Simulation summary

compound & space group & system & theory & work function [eV] \\
\hline
YRhIn & P6̄2m & (0001) surface plane, Rh₂In₃-terminated, with Y₃Rh beneath & DFT-r2SCAN & 4.13 \\
Li₄MgGe & P6/mmm & (101̄2) surface plane & DFT-r2SCAN & 2.98 \\
Sc₃B₄S & R3̄m & (0001) surface plane & DFT-r2SCAN & 5.37 \\
ScZrRuGa & P4mm & (110) surface, 4.6 Å film & r²SCAN+SOC & 3.90 \\
Ge₂Te₂S & Cmc2₁ & (150) surface plane, Ge₂TeS-terminated, with 2 Te beneath & r²SCAN+rVV10 & 5.13 \\
PdSnSe₂ & R3̄m & (112̄0) surface plane, 7.9 Å film & DFT-PBEsol & 4.54 \\
K₄SnO & F4̄3m & (100) surface plane & DFT-r2SCAN & 2.02 \\
Au2Cu8Si & C2/m & (100) surface, 6.3 Å film & r²SCAN+SOC & 4.62 \\